Computed values

According to r²SCAN+rVV10, Sn2Ru8Ta3Sc3 in Pm-3m has a net moment per formula unit of 0.00 μB. At the r²SCAN level, TiHfB2 in P21/m shows a total moment μ_tot of 0.00 μB per formula unit.